| Compound | Theory | ΔG_seg at grain boundaries [eV] | Segregation energy at the most favourable site [eV] | Solute misfit volume [Å³] |
|---|---|---|---|---|
| Ge-doped Ta at 650 K | DFT-r2SCAN | -1.172 | -1.900 | -3.065 |